Simulation summary

| formula | symmetry | theory | result |
|---|---|---|---|
| TiCuPtAl | F-43m, No. 216 | PBEsol | conventional cell volume (16 atoms) 225.7 Å³ |
| C40 tantalum disilicide | P6422, No. 181 | r2SCAN | cell volume V 129.7 Å³; number of atoms in the cell 9 |